First-principles data

crystal & symmetry & method & total spin moment [μB/formula unit] \\
\hline
B2 HfRu & Pm-3m & revPBE & 0.00 \\